At the r2SCAN+rVV10 with HSE06 band edges level, P6/mmm ThNi2(10-10) on F-43m NbFeSb(110) (remark: this method failed a lab check: a barrier's change between two metals on one substrate) shows a ΦBn of 0.54 eV and a ΦBp of 0.71 eV.
According to r2SCAN with HSE06 band edges, the 4H-SiC(000-1)/V₂H interface (remark: this method failed its lab check) has a ΦBn of 1.08 eV and a ΦBp of 2.06 eV.
At the r2SCAN with HSE06 band edges level, the β-Ga₂O₃(100)/SrGe interface (remark: this method failed its lab check) shows a ΦBn of -0.10 eV and a ΦBp of 4.28 eV.
At the r2SCAN+rVV10 with HSE06 band edges level, P42/mnm TaO2(100) on P-3m1 HfS2(0001) (remark: this method failed a lab check: a barrier's change between two metals on one substrate) shows a ΦBn of 0.27 eV and a ΦBp of 1.58 eV.